Calculated properties

Cu₃Ga in No. 225 | r2SCAN-L | density of states N(E) averaged over approximately E_F ± 0.2 eV 0.271 states/eV per atom | mean carrier speed at the Fermi energy 11.68 10⁵ m/s
Au₅Al in No. 189 | HSE12s | density of states N(E) averaged over approximately E_F ± 0.2 eV 0.245 states/eV per atom
ordered Nb₀.₂₅Ta₀.₇₅ in No. 71, 8 GPa | LDA (VWN)+SOC | density of states N(E) averaged over approximately E_F ± 0.2 eV 1.374 states/eV per atom | mean carrier speed at the Fermi energy 4.325 10⁵ m/s
In4NPBi2 in P3m1, at 4 GPa | WC (remark: doubtful) | density of states N(E) averaged over approximately E_F ± 0.2 eV 0.411 states/eV per atom
V2MoRu in Fm-3m | LDA | density of states N(E) averaged over approximately E_F ± 0.2 eV 0.554 states/eV per atom
BaPt₄Al in No. 216 | r2SCAN+SOC | density of states N(E) averaged over approximately E_F ± 0.2 eV 0.358 states/eV per atom
Zr2InB in R-3m | r2SCAN+rVV10 | density of states N(E) averaged over approximately E_F ± 0.2 eV 0.528 states/eV per atom | mean carrier speed at the Fermi energy 4.619 10⁵ m/s
CoNi₃Ag₄ in No. 160 | PBEsol | density of states N(E) averaged over approximately E_F ± 0.2 eV 1.085 states/eV per atom | degree of spin polarisation around E_F -64.21 % | maximum local spin moment 1.804 μB
Cu₃SbS₂Te₂ in No. 35 | LDA | density of states N(E) averaged over approximately E_F ± 0.2 eV 0.288 states/eV per atom
Hf₄ZnAlN₂ in No. 187 | revTPSS | density of states N(E) averaged over approximately E_F ± 0.2 eV 0.300 states/eV per atom
RuCo₃Al₄ in No. 123 | OFR2 | density of states N(E) averaged over approximately E_F ± 0.2 eV 0.358 states/eV per atom
Mn2CoIn in F-43m | r2SCAN (remark: not the ground state) | density of states N(E) averaged over approximately E_F ± 0.2 eV 0.792 states/eV per atom | mean carrier speed at the Fermi energy 3.140 10⁵ m/s | degree of spin polarisation around E_F -50.61 % | maximum local spin moment 3.809 μB